Computed values

r²SCAN run on Ag2AuZn6 (space group C2/c) finished: Ag 4d PDOS per atom integrated over occupied states = 9.9, occupied Ag 4d band centre relative to EF = -5.69 eV, Au 5d PDOS per atom integrated over occupied states = 9.8, occupied Au 5d band centre relative to EF = -5.52 eV, Zn 3d PDOS per atom integrated over occupied states = 10, occupied Zn 3d band centre relative to EF = -8.03 eV